Within r²SCAN, Ca₅CdPb₃ in #193 is found to have a cell volume (18 atoms) of 544.3 Å³.